Computed values

Mn-Fe-Pt-Ni compound MnFePt2Ni8 [C2/m, No. 12]
functional: LDA
remark: another spin order may be lower
total spin moment: 11.46 μB per formula unit

Sc-Zr-Cu compound Sc3ZrCu4 [Im-3m, No. 229]
functional: r2SCAN
total magnetic moment: 0.00 μB per formula unit

HgZn3Ga4As4Te4 [Pm, No. 6]
functional: r²SCAN+rVV10
magnetic moment per formula unit: 0.00 μB

BiVSe4 (bismuth vanadium selenide) [C2/m, No. 12]
functional: LDA
magnetic moment per formula unit: 0.41 μB

La2O2Cl [I4/mmm, No. 139]
functional: r²SCAN+rVV10
magnetic moment per formula unit: 0.00 μB

In3As2Te [P-3m1, No. 164]
functional: r²SCAN+rVV10
total spin moment: 0.00 μB per formula unit

NaNbO2 (sodium niobium oxide) [P6_3/mmc, No. 194]
functional: r2SCAN
net moment: 0.00 μB/formula unit

Hg2Cd3SeS4 [I-4m2]
functional: HSEsol
M_tot: 0.00 μB per formula unit